Calculated properties

crystal; symmetry; theory; remark; result
CdZnGe2As4; I-4; r²SCAN; -; single-crystal elastic constant C16 -0.1 GPa
Hf₆AuIn; Pm3̄; r²SCAN; -; "single-crystal elastic constant C11 249 GPa; single-crystal elastic constant C12 57.1 GPa; single-crystal elastic constant C44 54.2 GPa"
La₂Cu₂O₂SeS; P4mm; r²SCAN; -; "single-crystal elastic constant C11 175 GPa; single-crystal elastic constant C12 47.4 GPa; single-crystal elastic constant C13 58.7 GPa; single-crystal elastic constant C33 108 GPa; single-crystal elastic constant C44 32.8 GPa; single-crystal elastic constant C66 44.1 GPa"
MgMnV(PO₄)₂F₂; P1; r²SCAN+U; -; "single-crystal elastic constant C24 -16.3 GPa; single-crystal elastic constant C25 -4.4 GPa; single-crystal elastic constant C26 -13.0 GPa; single-crystal elastic constant C34 -1.6 GPa; single-crystal elastic constant C35 -4.3 GPa; single-crystal elastic constant C36 5.2 GPa"
TlBiP₂S₆; P2₁; r²SCAN; -; "single-crystal elastic constant C11 37.0 GPa; single-crystal elastic constant C12 10.4 GPa; single-crystal elastic constant C13 14.3 GPa; single-crystal elastic constant C22 21.0 GPa; single-crystal elastic constant C23 15.0 GPa; single-crystal elastic constant C33 30.7 GPa"
YPSe4; P-1; r²SCAN+rVV10; -; "single-crystal elastic constant C11 66.3 GPa; single-crystal elastic constant C12 11.0 GPa; single-crystal elastic constant C13 14.5 GPa; single-crystal elastic constant C22 60.8 GPa; single-crystal elastic constant C23 8.1 GPa; single-crystal elastic constant C33 23.7 GPa"
stannous fluoride (SnF₂); Cc; r²SCAN+rVV10; elastically unstable; single-crystal elastic constant C46 -7.6 GPa
YCl₄; C2/m; r²SCAN+rVV10; -; single-crystal elastic constant C46 1.3 GPa
SrYMg₄; F4̄3m; r²SCAN; -; "single-crystal elastic constant C11 56.7 GPa; single-crystal elastic constant C12 24.6 GPa; single-crystal elastic constant C44 28.4 GPa"
Ba8Hf3Sb4O24; I4/mmm; r²SCAN; -; "single-crystal elastic constant C11 266 GPa; single-crystal elastic constant C12 79.1 GPa; single-crystal elastic constant C13 79.8 GPa; single-crystal elastic constant C33 257 GPa; single-crystal elastic constant C44 86.7 GPa; single-crystal elastic constant C66 88.2 GPa"
TiCuSiAs; P4/nmm; r²SCAN; -; "single-crystal elastic constant C11 254 GPa; single-crystal elastic constant C12 96.5 GPa; single-crystal elastic constant C13 84.0 GPa; single-crystal elastic constant C33 171 GPa; single-crystal elastic constant C44 75.3 GPa; single-crystal elastic constant C66 105 GPa"
Cu₂CdSnSe₃S; Cm; r²SCAN; -; single-crystal elastic constant C46 -0.2 GPa
Ba₂SrMoO₆; P2₁/c; r²SCAN; -; "single-crystal elastic constant C11 170 GPa; single-crystal elastic constant C12 107 GPa; single-crystal elastic constant C13 83.3 GPa; single-crystal elastic constant C22 161 GPa; single-crystal elastic constant C23 54.9 GPa; single-crystal elastic constant C33 189 GPa"
HfTiZnC; R3m; r²SCAN; -; "single-crystal elastic constant C11 291 GPa; single-crystal elastic constant C12 77.5 GPa; single-crystal elastic constant C13 62.2 GPa; single-crystal elastic constant C33 197 GPa; single-crystal elastic constant C44 48.4 GPa; single-crystal elastic constant C14 50.3 GPa"
Sr₃ZnIrO₆; C2/c; r²SCAN; -; "single-crystal elastic constant C44 51.5 GPa; single-crystal elastic constant C55 68.0 GPa; single-crystal elastic constant C66 30.0 GPa; single-crystal elastic constant C15 15.5 GPa; single-crystal elastic constant C25 -11.6 GPa; single-crystal elastic constant C35 2.0 GPa"
Na₄TeO₅; P1̄; r²SCAN; -; "single-crystal elastic constant C24 11.6 GPa; single-crystal elastic constant C25 -3.3 GPa; single-crystal elastic constant C26 2.4 GPa; single-crystal elastic constant C34 -2.4 GPa; single-crystal elastic constant C35 5.7 GPa; single-crystal elastic constant C36 6.1 GPa"